We ran revPBE+D3(BJ) on Al2TeSe (R3m) and found that its volume of the conventional unit cell (hexagonal axes) is 320.1 Å³ and its number of atoms in the cell is 12.

We ran optB86b-vdW on BiTi2NCl2 (P-3m1) and found that its volume of the conventional unit cell (6 atoms) is 114.5 Å³.

We ran r2SCAN on Cs3Li3SbAs (R3m) and found that its cell volume V (hexagonal axes) is 891.6 Å³ and its number of formula units Z is 3.

When CGe3 (P-4m2) is calculated with GFN1-xTB (tight binding), the volume of the unit cell is 73.11 Å³ and the number of formula units Z is 1.

When TiNbRu4Al2 (Pmm2) is calculated with r2SCAN, the unit cell volume is 116.5 Å³, the number of atoms in the cell is 8 and the volume per atom is 14.56 Å³.

When C10H10F6IN2P (C2/m) is calculated with r2SCAN+D3(BJ), the unit cell volume is 705.2 Å³ and the number of atoms in the cell is 60.

When PbHg4SeTe4 (R3m) is calculated with PET-MAD-S 1.6 (machine-learned potential), the volume of the unit cell (hexagonal axes, Z = 3) is 1095 Å³ and the volume per atom is 36.50 Å³.

We ran HSE06 on In2AsPS6 (Pmmn) and found that its unit cell volume is 534.5 Å³, its number of formula units Z is 2 and its volume per atom is 26.72 Å³.